DFT results

| formula | space group | method | unscreened Drude plasma energy [eV] | lowest bare plasma energy over all polarisations [eV] | energy of the lowest-lying plasmon [eV] | negative of the ratio of the real to the imaginary part of the permittivity at 633 nm | solar absorptance αs (opaque) [%] | daylight transmission at 10 nm thickness [%] |
|---|---|---|---|---|---|---|---|---|
| YScAu4Al2 | R-3m | r2SCAN meta-GGA | 5.75 | 5.13 | 12.85 | 0.54 | 35 | 30 |
| Zr4RhZn | I422 | r2SCAN meta-GGA | 2.68 | 2.35 | 15.99 | 0.34 | 35 | 24 |